DFT results

* V<sub>3</sub>O<sub>3</sub>(PO<sub>4</sub>)<sub>2</sub> in P2<sub>1</sub>/c, #14: HSE06 hybrid DFT magnitude of the largest V magnetic moment within atomic spheres 0.81 μ_B